Simulation summary

According to PBEsol+DMFT, DyCuNiGe2 (space group I-4m2) ([100] axis strained uniaxially by -4.5%) has a γ of 5.165 mJ/(mol K²). According to PBEsol+DMFT, the (010) facet of Tb2Fe2CSi2 (space group C2/m) (3.9 Å thick layer) has a γ of 23.429 mJ/(mol K²). According to PBEsol+DMFT, LaFeCuAl5 (space group Imm2) (+6.75% shear deformation between [001] and [010]) has a γ of 12.952 mJ/(mol K²). According to PBEsol+DMFT, a 2D slab of NbSn3S8 (space group P2/m) (1 layer thick) has a γ of 5.30 mJ/(mol K²). At the PBEsol+DMFT level, TiIrCoRu (space group F-43m) shows a γ of 97.24 mJ/(mol K²). According to PBEsol+DMFT, cubic BaMoO3 ([001] axis strained uniaxially by -1%) has a γ of 8.225 mJ/(mol K²). According to PBEsol+DMFT, PdPtNiTe6 (space group P312) has a γ of 11.664 mJ/(mol K²). At the PBEsol+DMFT level, Ti6CoS2 (space group P-62m) shows a γ of 16.074 mJ/(mol K²). At the PBEsol+DMFT level, V3S2 (space group I4/mmm) (under 6 GPa) shows a γ of 9.310 mJ/(mol K²). At the PBEsol+DMFT level, Ta2NbMoP4 (space group P3m1) shows a γ of 6.376 mJ/(mol K²). At the PBEsol+DMFT level, La2Rh4Si4ON (space group P4/mmm) (SL with (m, n) = (1, 1)) shows a γ of 9.20 mJ/(mol K²). According to PBEsol+DMFT, Ni2SnCuIn2 (space group P3m1) has a γ of 9.444 mJ/(mol K²).